First-principles data

[r²SCAN] Al4PAs3 [I-42m]: min. optical phonon freq. at Γ (imag. as negative) = 114.3 cm⁻¹, mean linear expansion coefficient α at 300 K = 3.839 ppm/K, heat-capacity-weighted average of the mode Grüneisen parameters at 300 K = 0.572, Cp(300 K) = 172.96 J/(mol K), third-law entropy at 298.15 K = 200.16 J/(mol K)
[PBEsol+DMFT] RuCo6Ni2 [#71]: γel = 123.39 mJ/(mol K²)
[r²SCAN] FePt2 [#71]: hull distance = 33 meV per atom, crystal binding energy relative to isolated atoms = 5.62 eV atom⁻¹, N(EF) = 0.57 per eV per atom, γ_bare = 4.02 mJ/(mol K²), density = 17.05 g/cc, formation energy with SOC = -0.262 eV atom⁻¹
[PBEsol] KCu4S3 [#123]: min. optical phonon freq. at Γ (imag. as negative) = 57.29 cm⁻¹, mean linear expansion coefficient α at 300 K = 29.86 ppm/K, heat-capacity-weighted average of the mode Grüneisen parameters at 300 K = 2.040, Cp(300 K) = 200.80 J/(mol K), third-law entropy at 298.15 K = 302.16 J/(mol K)
[r²SCAN] Ce2OsPt3Si4 [P-4m2]: hull distance = 0.0 meV per atom, crystal binding energy relative to isolated atoms = 6.28 eV atom⁻¹, N(EF) = 0.45 per eV per atom, γ_bare = 10.6 mJ/(mol K²), density = 11.08 g/cc, formation energy with SOC = -1.094 eV atom⁻¹
[r²SCAN] Ca5Au12Al2 [#12]: hull distance = 78 meV per atom, crystal binding energy relative to isolated atoms = 3.73 eV atom⁻¹, N(EF) = 0.35 per eV per atom, γ_bare = 15.8 mJ/(mol K²), density = 10.97 g/cc, formation energy with SOC = -0.647 eV atom⁻¹
[PBEsol+DMFT] Mn2FeCoC4 [I-4]: γel = 35.016 mJ/(mol K²)
[r²SCAN] CuAlZrS4 [#74]: 50 K vibrational entropy = 17.5 J/(mol K), 100 K vibrational entropy = 58.1 J/(mol K), 200 K vibrational entropy = 137.2 J/(mol K), 298 K vibrational entropy = 196.7 J/(mol K), 600 K vibrational entropy = 311.5 J/(mol K), 1000 K vibrational entropy = 399.0 J/(mol K)
[r²SCAN] Th2OsInPb [#11]: hull distance = 7 meV per atom, crystal binding energy relative to isolated atoms = 5.46 eV atom⁻¹, N(EF) = 0.61 per eV per atom, γ_bare = 7.15 mJ/(mol K²), density = 11.71 g/cc, formation energy with SOC = -0.416 eV atom⁻¹
[r²SCAN+rVV10] Ba2SnTe5 [Cm]: hull distance = 117 meV per atom, crystal binding energy relative to isolated atoms = 3.62 eV atom⁻¹, N(EF) = 0.07 per eV per atom, γ_bare = 1.36 mJ/(mol K²), density = 5.63 g/cc, formation energy with SOC = -1.062 eV atom⁻¹; vs experimental value: Ba2SnTe5 (orthorhombic): density = 5.953 g/cm³ (single crystal, calculated from lattice parameters, X-ray)
[PBEsol+DMFT] CuC2N2S2 [#2] (remark: not the ground state): γel = 11.158 mJ/(mol K²)
[r²SCAN] Y2FeRhGa4 [#38]: hull distance = 91 meV per atom, crystal binding energy relative to isolated atoms = 4.35 eV atom⁻¹, N(EF) = 0.43 per eV per atom, γ_bare = 8.08 mJ/(mol K²), density = 7.12 g/cc
[PBEsol+DMFT] PdPt5 [#12], at 7.5 GPa: γel = 24.972 mJ/(mol K²)
[r²SCAN] SrCa2Ag4 [#71]: hull distance = 10 meV per atom, crystal binding energy relative to isolated atoms = 2.78 eV atom⁻¹, N(EF) = 0.44 per eV per atom, γ_bare = 7.35 mJ/(mol K²), density = 5.30 g/cc
[r²SCAN] Zn4Se3S [P-43m]: 50 K vibrational entropy = 32.8 J/(mol K), 100 K vibrational entropy = 96.8 J/(mol K), 200 K vibrational entropy = 202.4 J/(mol K), 298 K vibrational entropy = 274.4 J/(mol K), 600 K vibrational entropy = 409.6 J/(mol K), 1000 K vibrational entropy = 510.4 J/(mol K)
[r²SCAN+rVV10] non-crystalline Si24C70H6 (ρ = 2.014 g/cm³) (remark: a learned potential made the glass): vibrational contribution to the entropy at 300 K = 1.155 k_B per atom, zero-point energy per atom = 137 meV per atom
[r²SCAN] Y2Co17 [#166]: hull distance = 0.0 meV per atom, crystal binding energy relative to isolated atoms = 4.73 eV atom⁻¹, N(EF) = 0.89 per eV per atom, γ_bare = 39.7 mJ/(mol K²), density = 8.21 g/cc; vs experimental value: Y2Co17 (Th2Ni17 type, P63/mmc): density = 8.003 g/cm³ (X-ray density)
[r²SCAN] Sr2CuFeO3S [#129]: constant-volume heat capacity at 50 K = 41.6 J/(mol K), constant-volume heat capacity at 100 K = 96.8 J/(mol K), constant-volume heat capacity at 200 K = 151.2 J/(mol K), constant-volume heat capacity at 298 K = 173.6 J/(mol K), constant-volume heat capacity at 600 K = 192.0 J/(mol K), constant-volume heat capacity at 1000 K = 196.8 J/(mol K)
[r²SCAN] ZrPt2Zn [#59]: hull distance = 0.0 meV per atom, crystal binding energy relative to isolated atoms = 5.61 eV atom⁻¹, N(EF) = 0.34 per eV per atom, γ_bare = 3.16 mJ/(mol K²), density = 14.02 g/cc, formation energy with SOC = -0.956 eV atom⁻¹
[PET-OMAD-S (machine-learned potential)] Na2AgSn [F-43m]: min. optical phonon freq. at Γ (imag. as negative) = 82.42 cm⁻¹, mean linear expansion coefficient α at 300 K = 35.83 ppm/K, heat-capacity-weighted average of the mode Grüneisen parameters at 300 K = 2.097, Cp(300 K) = 103.04 J/(mol K), third-law entropy at 298.15 K = 171.12 J/(mol K)
[PBEsol+DMFT] ZrTiN2 [Pmma]: γel = 3.424 mJ/(mol K²)
[r²SCAN] Zr3N4 [R-3m]: 50 K vibrational entropy = 8.4 J/(mol K), 100 K vibrational entropy = 33.6 J/(mol K), 200 K vibrational entropy = 87.5 J/(mol K), 298 K vibrational entropy = 134.4 J/(mol K), 600 K vibrational entropy = 238.0 J/(mol K), 1000 K vibrational entropy = 322.7 J/(mol K)
[r²SCAN] Sr2Pt4SnAs3 [#115]: hull distance = 127 meV per atom, crystal binding energy relative to isolated atoms = 4.62 eV atom⁻¹, N(EF) = 0.60 per eV per atom, γ_bare = 14.0 mJ/(mol K²), density = 10.39 g/cc, formation energy with SOC = -0.779 eV atom⁻¹
[PBEsol+DMFT] FeCoNiZnN [#47]: γel = 74.00 mJ/(mol K²)
[PBEsol+DMFT] HfZrVN2 [#8]: γel = 5.835 mJ/(mol K²)
[r²SCAN] Y4Rh3Cu [#123]: hull distance = 21 meV per atom, crystal binding energy relative to isolated atoms = 5.30 eV atom⁻¹, N(EF) = 0.59 per eV per atom, γ_bare = 11.20 mJ/(mol K²), density = 7.50 g/cc
[r²SCAN] Y6MnS8 [#225]: hull distance = 44 meV per atom, crystal binding energy relative to isolated atoms = 5.62 eV atom⁻¹, N(EF) = 0.24 per eV per atom, γ_bare = 8.7 mJ/(mol K²), density = 4.24 g/cc
[r²SCAN] HfPtZn2 [#63]: hull distance = 106 meV per atom, crystal binding energy relative to isolated atoms = 4.33 eV atom⁻¹, N(EF) = 0.52 per eV per atom, γ_bare = 4.92 mJ/(mol K²), density = 12.82 g/cc, formation energy with SOC = -0.585 eV atom⁻¹
[r²SCAN+U] Sr2NbVO6 [#87]: 50 K vibrational entropy = 14 J/(mol K), 100 K vibrational entropy = 55 J/(mol K), 200 K vibrational entropy = 142 J/(mol K), 298 K vibrational entropy = 214 J/(mol K), 600 K vibrational entropy = 367 J/(mol K), 1000 K vibrational entropy = 489 J/(mol K)
[r²SCAN] BaSr2Au9 [#166]: hull distance = 59 meV per atom, crystal binding energy relative to isolated atoms = 3.62 eV atom⁻¹, N(EF) = 0.42 per eV per atom, γ_bare = 11.8 mJ/(mol K²), density = 12.83 g/cc, formation energy with SOC = -0.590 eV atom⁻¹
[r²SCAN] Ag5CuF8 [#82]: constant-volume heat capacity at 50 K = 125 J/(mol K), constant-volume heat capacity at 100 K = 216 J/(mol K), constant-volume heat capacity at 200 K = 295 J/(mol K), constant-volume heat capacity at 298 K = 322 J/(mol K), constant-volume heat capacity at 600 K = 342 J/(mol K), constant-volume heat capacity at 1000 K = 346 J/(mol K)
[PBEsol+DMFT] La2Co2PbSi [#99], on the lattice of La2Co2GeSi: γel = 26.892 mJ/(mol K²)